formula  symmetry  functional  result
yttrium zirconium oxide Y₂Zr₃O₉  P1  r2SCAN  unit cell volume 350.8 Å³; number of atoms in the cell 28; volume per atom 12.53 Å³
intermetallic MgPtIn  F-43m  PBEsol  unit cell volume (Z = 4) 249.3 Å³
indium lead antimonide InPbSb  P6₃mc  TM  unit cell volume 180.5 Å³; number of formula units Z 2
calcium lead osmium oxide CaPb₂OsO₆  P2₁/c  r2SCAN  unit-cell volume (Z = 2) 277.8 Å³
potassium barium plutonium oxide K₃Ba₂PuO₆  C2/m  r²SCAN+U  volume of the unit cell 460.6 Å³; number of formula units Z 2
LiAuSn2  P-3m1  TPSS  unit cell volume (Z = 1) 90.57 Å³; volume per atom 22.64 Å³
intermetallic CuPd₂  I4/mmm  BEEF-vdW  unit-cell volume (Z = 2) 88.02 Å³; volume per atom 14.67 Å³
intermetallic YZn₂  P6₃/mmc  r2SCAN  volume of the unit cell 225.5 Å³; number of atoms in the cell 12
potassium lithium bromide K₃LiBr₄  Pm-3m  r2SCAN  volume of the unit cell 265.3 Å³; number of formula units Z 1
LiAgSO4  I-4  HSE06  unit cell volume (Z = 2) 197.9 Å³
Lu2O3  Ia-3  BLYP  conventional cell volume (80 atoms) 1170 Å³
Cs2HgCl4  Pnma  B3LYP  cell volume V 1160 Å³; number of atoms in the cell 28